Computed values

## MgPdAgIn in F-43m
DFT-PBEsol results
unit cell volume (16 atoms): 275.6 Å³